Calculated properties

Formula	Space group	System	Theory	Remark	Result
MoTbB₄	Pbam, no. 55	-	DFT (r2SCAN)	-	shear modulus 201 GPa; Young's modulus 464 GPa; Poisson ratio 0.15; density 7.76 g/cm³; hydrostatic bulk modulus 222 GPa; universal anisotropy index 0.06
NaMgRhH6	F-43m	-	DFT (r2SCAN)	-	elastic constant (C11) 104 GPa; elastic constant (C12) 29.1 GPa; elastic constant (C44) 34.0 GPa
IrNaSe₂	P3̄m1, no. 164	(101̄1) surface	r2SCAN+rVV10	-	surface energy 0.93 J/m²
TaY₃O₇	C222₁, no. 20	valence-band holes	r2SCAN+SOC	-	Seebeck coefficient at 300 K (doping 1e+18 per cm³) 591 μV/K; Seebeck coefficient at 300 K (doping 1e+19 per cm³) 394 μV/K; Seebeck coefficient at 300 K (doping 1e+20 per cm³) 204 μV/K; Seebeck coefficient at 300 K (doping 1e+21 per cm³) 77 μV/K
BaAcMnO4	I4mm	-	r2SCAN+U	-	states at the Fermi level per eV per atom of its element (Ba 5d) 0.013; states at the Fermi level per eV per atom of its element (Mn 3d) 0.37; states at the Fermi level per eV per atom of its element (Ac 6d) 0.014; states at the Fermi level per eV per atom of its element (Ac 5f) 0.005; states at the Fermi level per eV per atom of its element (O 2p) 0.11
La2CuGeN	P21/m	-	DFT (r2SCAN)	-	volume 21.4 Å³ per atom
Al₂NaKBr₈	R3̄, no. 148	-	r2SCAN+rVV10	-	distance to the next valence band 0.00 eV
PdNiCsF₆	C2, no. 5	-	hybrid DFT (HSE06)	-	calculated band gap 2.83 eV
Sn₂AuNi	P3̄m1, no. 164	-	r2SCAN+rVV10	-	density of states within about 0.2 eV of the Fermi level 0.417 states/eV per atom; mean Fermi velocity 7.855 10⁵ m/s; Drude plasma energy (mean over directions) 6.523 eV; Drude plasma energy (in the basal plane) 7.137 eV; Drude plasma energy (along c) 5.077 eV; resistivity times mean free path, ρλ (mean over directions) 10.35 10⁻¹⁶ Ω m²
Mn₃MgC	P4mm, no. 99	-	DFT (r2SCAN)	-	net moment 0.00 μB per atom
PtMg₅	P6̄2m, no. 189	-	DFT (r2SCAN)	-	interband ε2 (3 eV) 8.2; interband ε2 (5 eV) 3.0
Mn₄NbZr	P3̄m1, no. 164	-	DFT (PBEsol)	-	density of states within about 0.4 eV of the Fermi level 1.413 states/eV per atom; spin polarisation near the Fermi level 2.08 %; shear modulus (Hill average) 57.93 GPa; Young's modulus (Hill average) 160.0 GPa; elastic constant C11 300.5 GPa; elastic constant C12 201.9 GPa
Hf₂Te(100) on top of Pr₂O₂Te(103)	-	-	r2SCAN+rVV10	this method failed a lab check: work of separation	work of separation 1.30 J/m²
Pb₂Cd₂Se₃Te	P3m1, no. 156	-	DFT (r2SCAN)	-	energy of formation -0.55 eV per atom
AgCdAlTe3	Cm	electrons	HSE06+SOC	-	highest power factor over relaxation time (with a coefficient of at least 100 microvolt per K, 300 K) 1.5 ×10¹⁰ W/(m K² s); highest power factor over relaxation time (with a coefficient of at least 100 microvolt per K, 600 K) 24 ×10¹⁰ W/(m K² s)
W₂NbZrN₄	P6̄m2, no. 187	neutral antisite tungsten on the niobium sublattice, 32-atom simulation cell	DFT (r2SCAN)	-	mean outward shift of the defect site's first shell of neighbours -0.045 Å; largest shift of a host atom 0.045 Å
Hf3CuAu2Al3	P-62m	-	DFT (r2SCAN)	-	field gradient Vzz (Al) -0.94 ×10²¹ V/m²; field gradient's asymmetry (Al) 0.32; quadrupole coupling size (Al) 3.34 MHz; highest NQR line (Al) 0.984 MHz
orthorhombic VCaO₃	-	neutral vanadium vacancy defect, vanadium chemical potential at its upper limit	r2SCAN+U	-	defect formation energy 5.19 eV
Ga₇MgLa₂	P4̄m2, no. 115	(112) surface, terminated by 2 Ga over La₂MgGa₃	DFT (r2SCAN)	-	work function 3.98 eV
ScPd8	I4/mmm	-	DFT (r2SCAN)	-	states at the Fermi level 1.11 per eV per atom
CaS(100) on top of CaZn₂As₂(101̄1)	-	-	r2SCAN+rVV10	-	work of separation 0.86 J/m²; shortest distance across 2.46 Å; interface dipole -0.89 eV
AlBaSi₄O₃N₅	Cmc2₁, no. 36	-	hybrid DFT (HSE06)	-	calculated band gap 4.56 eV
Ga₂In₂Tl₂Te₉	P4̄, no. 81	temperature: 300	Boltzmann equation in PET-MAD, on a structure that the potential relaxed and DFT didn't	-	mean width of the phonons, as a share of their frequency, at 300 K by the Boltzmann equation in a learned potential 8.48 %
VH₂(111) on top of Ag₂BaS₂(0001)	-	-	r2SCAN+rVV10	-	shortest distance across 1.93 Å; interface dipole -0.24 eV